Formula & Symmetry & Case & Method & Result \\
\hline
triclinic C$_{24}$H$_{36}$F$_{3}$NO$_{2}$ & P1 & - & HSE & calculated band gap 5.3 eV \\
triclinic KCsSiOSe$_{2}$ & P$\bar{1}$ & - & HSE & calculated band gap 3.7 eV \\
C4H5LiO2 & C2/c & - & r2SCAN+rVV10 & shear modulus 9.7 GPa; Young's modulus 24.4 GPa; Poisson ratio 0.26; density 1.40 g/cm³; hydrostatic bulk modulus 15.5 GPa; universal anisotropy index 1.7 \\
monoclinic Cu$_{2}$MgSiSSe$_{3}$ & Cm & Cm site ordering, fraction of unlike pairs = 67% & r²SCAN & volume 21 Å³/atom \\